Bi2TlO2Cl5 (space group Cc, no. 9)
functional: HSE06+D3
cell volume V: 874.0 Å³
number of atoms in the cell: 40